Computed values

compound, symmetry, case, theory, remark, result, measured
BiMg₃₀NiO₃₂, Pmmm, -, HSE06, -, sizes of the largest moments within atomic spheres (Ni) 0.94 μB, -
CaLaRhPd, Amm2, -, r2SCAN, -, plasma frequency 1.91 eV; rms Fermi velocity 4.55 ×10⁵ m/s; resistivity times mean free path 65.2 ×10⁻¹⁶ Ω m²; lowest plasma frequency 1.46 eV; highest plasma frequency 2.53 eV; resistivity times mean free path along best axis 39.2 ×10⁻¹⁶ Ω m², -
P-3m1 PtSe2(0001) on I4/mmm Na3PaF8(112), -, -, r2SCAN+rVV10, -, shortest distance across 2.81 Å; interface dipole 0.04 eV, -
In₃GeO₆, Cmc2₁, -, HSE06+SOC, -, undoped Seebeck coefficient with scattering by density of states (300 K) 3 μV/K; undoped Seebeck coefficient with scattering by density of states (600 K) 7 μV/K; undoped Seebeck coefficient with scattering by density of states (900 K) 12 μV/K, -
Rb₂TlCd₂Br₇, I4/mmm, -, r2SCAN+rVV10, -, energy above hull 52 meV/atom; cohesive energy 2.75 eV/atom; density 4.75 g/cm³; formation energy with spin-orbit coupling -1.306 eV/atom, -
HfMn₃CuZn, R3m, -, HSE06, -, density of states within about 0.4 eV of the Fermi level 0.603 states/eV per atom; highest zone-centre vibration of the computed cell 352.8 cm⁻¹; energy of mixing from HfCu4Zn and HfMn4Zn in the F-43m structure 22.37 meV/atom, -
Zr₂Co₃CuAl₂, P3m1, -, r2SCAN, -, states at the Fermi level 0.54 per eV per atom, -
ScCo2Mg, Cmcm, -, PBEsol+DMFT, -, largest lasting moment of a d shell in the paramagnet 0.186 μB; largest instantaneous moment of a d shell 1.352 μB; mass enhancement of the quasiparticles 1.407, -
SrCa₂NAs, P4/mmm, on the lattice of SrCa2NSb, r2SCAN, -, lowest optical phonon at the zone centre (negative if imaginary) -34.54 cm⁻¹, -
La₂Rh₄GaSn₃, P4̄m2, -, r2SCAN, -, mean Bader basin volume (La) 22.3 Å³; mean Bader basin volume (Rh) 22.2 Å³; mean Bader basin volume (Ga) 16.4 Å³; mean Bader basin volume (Sn) 20.6 Å³, -
HgMoNiIr, I4/mmm, -, PBEsol+DMFT, -, largest lasting moment of a d shell in the paramagnet 0.103 μB; largest instantaneous moment of a d shell 1.768 μB; mass enhancement of the quasiparticles 1.183, -
Na₆Si₃OS₈, P2₁/c, -, r2SCANh, -, lattice constant a 6.793 Å; lattice constant b 14.309 Å; lattice constant c 17.470 Å; cell angle β 112.18 degrees, -
MnPaSbO₆, P3̄1c, -, r2SCAN+U, -, magnetic moment 0.00 μB/atom, -
LiTlCdTe₂, C2/m, -, r2SCAN+rVV10 shifted to the HSE06 gap, -, refractive index at 589 nm (at 8° from a) 3.13; refractive index at 589 nm (along b) 3.49; refractive index at 589 nm (nearly perpendicular to the ab plane) 3.65, -
ZnNbF₆, P312, "(112̄0) facet, 12.5 Å film", LDA, -, calculated band gap 0.00 eV, -
SrPtO₃, Imma, -, TASK, -, calculated smallest direct gap 0.409 eV, -
LaScAl₂O₆, P3̄m1, +1% uniaxial strain along [11-20], HSE06, -, calculated band gap 5.05 eV, -
beta-Si₃N₄, -, Hᵢ-Oᵢ associate, PBE0, the host may rearrange around H_i–O_i(-1); the host may rearrange around O_i(-2), binding energy (positive if they attract) (H_i(+1) + O_i(-2) → H_i–O_i(-1)) 2.92 eV, -
wurtzite CdSe, P63mc, -, r2SCAN+rVV10, -, highest mode slope 5.7 cm-1/GPa; highest mode Gruneisen parameter 1.64; least Gruneisen parameter of modes from 50 cm-1 0.7; bulk modulus 54 GPa, "bulk modulus = 54 GPa (polycrystal, 298 K)"
Fe₂NiGa, F4̄3m, "(110) facet, 6.0 Å film", SevenNet-0 (machine-learned potential), -, surface energy 1.74 J/m2, -
MnCu₇, Fm3̄m, "(110) facet, terminated by half a layer of Cu, with MnCu₃ beneath", r2SCAN, -, moment within spheres of topmost atoms (Mn) 4.16 μB, -
Nb₂Pt₃, Immm, "(001) facet, 21.2 Å film", HSE06, -, work function 5.33 eV, -
Sr₂IrO₄, I4₁/acd, "V_Sr⁰ defect, Sr-rich", r2SCAN, -, formation energy 5.89 eV, -
Na₄Ga₃Ge₃O₁₂(BH₄), P4̄3n, at 300 K, r2SCAN, -, frequency below which heat is carried in 100 nm grains (50%) 46 cm-1; frequency below which heat is carried in 100 nm grains (90%) 136 cm-1, -